## CaLa2CBi in P4/mmm
r2SCAN+rVV10 results
mean interband ε″ (800–2500 nm): 11

## niobium boride (NbB3) in C2/c
DFT (r2SCAN) results
mean interband ε″ (800–2500 nm): 48

## ScRh4CuIn2 in P4/mmm
DFT (r2SCAN) results
mean interband ε″ (800–2500 nm): 28

## intermetallic TiPt5Al in P4/mmm
DFT (r2SCAN) results
mean interband ε″ (800–2500 nm): 19

## cobalt palladium selenide (Co2PdSe6) in C2/m
r2SCAN+rVV10 results
mean interband ε″ (800–2500 nm): 20

## actinium iridium bromide (Ac4IrBr5) in Immm
r2SCAN+rVV10 results
mean interband ε″ (800–2500 nm): 6.1

## scandium rhodium zinc germanide (Sc3RhZn3Ge2) in P-62m
DFT (r2SCAN) results
mean interband ε″ (800–2500 nm): 30

## Cu2ZrGe in Cmcm
DFT (r2SCAN) results
mean interband ε″ (800–2500 nm): 26

## yttrium tin selenide (YSnSe) in I4/mmm
r2SCAN+rVV10 results
mean interband ε″ (800–2500 nm): 6.3

## La2PtS in R-3m
r2SCAN+rVV10 results
mean interband ε″ (800–2500 nm): 21

## intermetallic Sc2CoAg in P4/mmm
DFT (r2SCAN) results
mean interband ε″ (800–2500 nm): 26

## zirconium gold oxide (Zr3AuO) in Cmcm
DFT (r2SCAN) results
mean interband ε″ (800–2500 nm): 29

## intermetallic ScHf5Fe6 in Immm
DFT (r2SCAN) results
mean interband ε″ (800–2500 nm): 14

## intermetallic La3In2Al4 in C2/m
DFT (r2SCAN) results
mean interband ε″ (800–2500 nm): 17

## scandium rhodium germanide (ScRh3Ge2) in P6_3/mmc
DFT (r2SCAN) results
mean interband ε″ (800–2500 nm): 21

## dysprosium iron telluride (Dy6FeTe2) in P-62m
r2SCAN+rVV10 results
mean interband ε″ (800–2500 nm): 36

## HfZrGa6 in P4/mmm
DFT (r2SCAN) results
mean interband ε″ (800–2500 nm): 38

## Pd7GeSb2 in I4/mmm
DFT (r2SCAN) results
mean interband ε″ (800–2500 nm): 57

## intermetallic Ni2IrSn4 in R-3m
DFT (r2SCAN) results
mean interband ε″ (800–2500 nm): 27

## intermetallic Ti3Rh2In3 in P-62m
DFT (r2SCAN) results
mean interband ε″ (800–2500 nm): 50

## silver copper tin selenide (AgCuSn2Se4) in Fmm2
r2SCAN+rVV10 results
mean interband ε″ (800–2500 nm): 7.3

## intermetallic HfCu2Al5 in I4/mmm
DFT (r2SCAN) results
mean interband ε″ (800–2500 nm): 32

## intermetallic YMgZn in P6_3/mmc
DFT (r2SCAN) results
mean interband ε″ (800–2500 nm): 16

## Zr2Zn15Al2 in R-3m
DFT (r2SCAN) results
mean interband ε″ (800–2500 nm): 37